Calculated properties

Ba₂₁Al₄₀ [P31m, trigonal] by r2SCAN → reflectance (450 nm) 55 %, reflectance (550 nm) 54 %, reflectance (633 nm) 54 %, reflectance (650 nm) 54 %